skutterudite Os4NdSb12 / r2SCAN / density of states at the Fermi energy including spin-orbit interaction 0.58 per eV per atom
Sn2Pd2La (P21/m) / r2SCAN / density of states at the Fermi energy including spin-orbit interaction 0.53 per eV per atom
InTh (Pbcm) / r2SCAN / density of states at the Fermi energy including spin-orbit interaction 0.81 per eV per atom
WP2 (C2/m) / r2SCAN / density of states at the Fermi energy including spin-orbit interaction 0.24 per eV per atom / cohesive energy Ec including the spin-orbit interaction 5.15 eV per atom
Sn3Ag5Ca4 (Cm) / r2SCAN / density of states at the Fermi energy including spin-orbit interaction 0.31 per eV per atom
Sn4Pd3Sr2Ge (P-4m2) / r2SCAN / density of states at the Fermi energy including spin-orbit interaction 0.38 per eV per atom
Ta2Co3Ni3 (Pmmm) / r2SCAN / density of states at the Fermi energy including spin-orbit interaction 0.53 per eV per atom / cohesive energy Ec including the spin-orbit interaction 5.53 eV per atom
SnPdRhLaSb (P4/nmm) / r2SCAN / density of states at the Fermi energy including spin-orbit interaction 0.50 per eV per atom